{"formula": "LaAsSe", "sg": "P21/m", "xc": "r2SCAN+rVV10", "N_5d(E_F) of La in states/(eV·La atom)": 0.004, "N_4f(E_F) of La in states/(eV·La atom)": 0.002, "N_4s(E_F) of As in states/(eV·As atom)": 0.004, "N_4p(E_F) of As in states/(eV·As atom)": 0.022, "N_4p(E_F) of Se in states/(eV·Se atom)": 0.007}
{"formula": "InCaBa2Te5", "sg": "Cmc2_1, no. 36", "xc": "r2SCAN+rVV10", "N_5d(E_F) of Ba in states/(eV·Ba atom)": 0.10, "N_3d(E_F) of Ca in states/(eV·Ca atom)": 0.10, "N_5s(E_F) of In in states/(eV·In atom)": 0.008, "N_5p(E_F) of In in states/(eV·In atom)": 0.061, "N_5s(E_F) of Te in states/(eV·Te atom)": 0.006, "N_5p(E_F) of Te in states/(eV·Te atom)": 0.85}
{"formula": "W10Si3B3", "sg": "Fmm2", "xc": "r²SCAN", "N_5d(E_F) of W in states/(eV·W atom)": 0.71, "N_3p(E_F) of Si in states/(eV·Si atom)": 0.089, "N_2p(E_F) of B in states/(eV·B atom)": 0.11}
{"formula": "Y5Ru2In2", "sg": "Cmce", "xc": "r²SCAN", "N_4d(E_F) of Y in states/(eV·Y atom)": 0.63, "N_4d(E_F) of Ru in states/(eV·Ru atom)": 0.43, "N_5s(E_F) of In in states/(eV·In atom)": 0.034, "N_5p(E_F) of In in states/(eV·In atom)": 0.54}
{"formula": "NiFeAs4", "sg": "P2/m, no. 10", "xc": "r²SCAN", "N_3d(E_F) of Fe in states/(eV·Fe atom)": 0.28, "N_3d(E_F) of Ni in states/(eV·Ni atom)": 0.18, "N_4s(E_F) of As in states/(eV·As atom)": 0.017, "N_4p(E_F) of As in states/(eV·As atom)": 0.13}
{"formula": "Al2ZnNi2", "sg": "P4/mbm, no. 127", "xc": "r²SCAN", "N_3d(E_F) of Ni in states/(eV·Ni atom)": 0.25, "N_3d(E_F) of Zn in states/(eV·Zn atom)": 0.005, "N_3p(E_F) of Al in states/(eV·Al atom)": 0.18}
{"formula": "ordered Mg2In2.5Ga0.5", "sg": "P4/mmm, no. 123", "xc": "r²SCAN", "N_5s(E_F) of In in states/(eV·In atom)": 0.11, "N_5p(E_F) of In in states/(eV·In atom)": 0.40, "N_4s(E_F) of Ga in states/(eV·Ga atom)": 0.13, "N_4p(E_F) of Ga in states/(eV·Ga atom)": 0.25}
{"formula": "Cu3MgLa3", "sg": "Cmcm, no. 63", "xc": "r²SCAN", "N_5d(E_F) of La in states/(eV·La atom)": 1.21, "N_4f(E_F) of La in states/(eV·La atom)": 0.12, "N_3d(E_F) of Cu in states/(eV·Cu atom)": 0.092}
{"formula": "InPt8Sr3", "sg": "R3m, no. 160", "xc": "r²SCAN", "N_4d(E_F) of Sr in states/(eV·Sr atom)": 0.14, "N_5d(E_F) of Pt in states/(eV·Pt atom)": 0.37, "N_5s(E_F) of In in states/(eV·In atom)": 0.022, "N_5p(E_F) of In in states/(eV·In atom)": 0.27}
{"formula": "CuNiSrGe2", "sg": "I-4m2, no. 119", "xc": "r²SCAN", "N_4d(E_F) of Sr in states/(eV·Sr atom)": 0.45, "N_3d(E_F) of Ni in states/(eV·Ni atom)": 0.82, "N_3d(E_F) of Cu in states/(eV·Cu atom)": 0.17, "N_4s(E_F) of Ge in states/(eV·Ge atom)": 0.045, "N_4p(E_F) of Ge in states/(eV·Ge atom)": 0.48}
{"formula": "Rh3Mg2Te", "sg": "P-3m1, no. 164", "xc": "r²SCAN", "N_4d(E_F) of Rh in states/(eV·Rh atom)": 0.73, "N_5s(E_F) of Te in states/(eV·Te atom)": 0.095, "N_5p(E_F) of Te in states/(eV·Te atom)": 0.39}
{"formula": "Pt6FeNb", "sg": "P4/mmm, no. 123", "xc": "r²SCAN", "N_4d(E_F) of Nb in states/(eV·Nb atom)": 0.43, "N_3d(E_F) of Fe in states/(eV·Fe atom)": 1.19, "N_5d(E_F) of Pt in states/(eV·Pt atom)": 0.35}
{"formula": "FeMgBa2O6", "sg": "Fm-3m, no. 225", "xc": "r2SCAN+U", "N_5d(E_F) of Ba in states/(eV·Ba atom)": 0.038, "N_3d(E_F) of Fe in states/(eV·Fe atom)": 0.035, "N_2p(E_F) of O in states/(eV·O atom)": 0.71}
{"formula": "Pd8GeSb2", "sg": "C2/m, no. 12", "xc": "r²SCAN", "N_4d(E_F) of Pd in states/(eV·Pd atom)": 0.25, "N_4s(E_F) of Ge in states/(eV·Ge atom)": 0.072, "N_4p(E_F) of Ge in states/(eV·Ge atom)": 0.36, "N_5s(E_F) of Sb in states/(eV·Sb atom)": 0.059, "N_5p(E_F) of Sb in states/(eV·Sb atom)": 0.46}
{"formula": "BiAgBa4", "sg": "C2/c, no. 15", "xc": "r²SCAN", "N_5d(E_F) of Ba in states/(eV·Ba atom)": 0.77, "N_4d(E_F) of Ag in states/(eV·Ag atom)": 0.020, "N_6s(E_F) of Bi in states/(eV·Bi atom)": 0.025, "N_6p(E_F) of Bi in states/(eV·Bi atom)": 0.17}
{"formula": "RhW2", "sg": "I4/mmm, no. 139", "xc": "r²SCAN", "N_5d(E_F) of W in states/(eV·W atom)": 0.31, "N_4d(E_F) of Rh in states/(eV·Rh atom)": 0.24}
{"formula": "In5NiMg", "sg": "P4/mmm, no. 123", "xc": "r²SCAN", "N_3d(E_F) of Ni in states/(eV·Ni atom)": 0.52, "N_5s(E_F) of In in states/(eV·In atom)": 0.12, "N_5p(E_F) of In in states/(eV·In atom)": 0.27}
{"formula": "Y3PtGe3", "sg": "C2/m", "xc": "r²SCAN", "N_4d(E_F) of Y in states/(eV·Y atom)": 0.70, "N_5d(E_F) of Pt in states/(eV·Pt atom)": 0.25, "N_4s(E_F) of Ge in states/(eV·Ge atom)": 0.016, "N_4p(E_F) of Ge in states/(eV·Ge atom)": 0.27}
{"formula": "SnPt6Sc", "sg": "P4/mmm, no. 123", "xc": "r²SCAN", "N_3d(E_F) of Sc in states/(eV·Sc atom)": 0.10, "N_5d(E_F) of Pt in states/(eV·Pt atom)": 0.58, "N_5s(E_F) of Sn in states/(eV·Sn atom)": 0.025, "N_5p(E_F) of Sn in states/(eV·Sn atom)": 0.12}
{"formula": "Ga5CoSm", "sg": "P4/mmm, no. 123", "xc": "r²SCAN", "N_5d(E_F) of Sm in states/(eV·Sm atom)": 0.30, "N_3d(E_F) of Co in states/(eV·Co atom)": 0.51, "N_4s(E_F) of Ga in states/(eV·Ga atom)": 0.031, "N_4p(E_F) of Ga in states/(eV·Ga atom)": 0.16}
{"formula": "Pd2DyGe2", "sg": "I4/mmm, no. 139", "xc": "r²SCAN", "N_5d(E_F) of Dy in states/(eV·Dy atom)": 0.66, "N_4d(E_F) of Pd in states/(eV·Pd atom)": 0.34, "N_4s(E_F) of Ge in states/(eV·Ge atom)": 0.046, "N_4p(E_F) of Ge in states/(eV·Ge atom)": 0.34}
{"formula": "Cr3N2", "sg": "R-3c, no. 167", "xc": "r²SCAN", "N_3d(E_F) of Cr in states/(eV·Cr atom)": 0.50, "N_2p(E_F) of N in states/(eV·N atom)": 0.096}
{"formula": "CuPd8Sb2", "sg": "Immm, no. 71", "xc": "r²SCAN", "N_4d(E_F) of Pd in states/(eV·Pd atom)": 0.23, "N_3d(E_F) of Cu in states/(eV·Cu atom)": 0.17, "N_5s(E_F) of Sb in states/(eV·Sb atom)": 0.079, "N_5p(E_F) of Sb in states/(eV·Sb atom)": 0.35}
{"formula": "GaLa2Ge6", "sg": "C2/m, no. 12", "xc": "r²SCAN", "N_5d(E_F) of La in states/(eV·La atom)": 0.38, "N_4f(E_F) of La in states/(eV·La atom)": 0.084, "N_4s(E_F) of Ga in states/(eV·Ga atom)": 0.083, "N_4p(E_F) of Ga in states/(eV·Ga atom)": 0.090, "N_4s(E_F) of Ge in states/(eV·Ge atom)": 0.050, "N_4p(E_F) of Ge in states/(eV·Ge atom)": 0.16}